DFT results

crystal; case; functional; remark; migration energy barrier for 3D percolation [eV]
BN; P migration by the interstitial mechanism, zinc-blende, charge +1; r2SCAN; "At the highest saddle the closed shell isn't the lowest electronic state; this method missed its lab check"; 4.14